crystal	symmetry	method	result
InCdScO₄	R3m	PET-OMAD-S (machine-learned potential)	unit cell volume (hexagonal axes) 288.0 Å³; number of formula units Z 3; volume per atom 13.71 Å³
V2Pt3Zn	P4/mmm	PBEsol	unit cell volume 83.13 Å³; number of formula units Z 1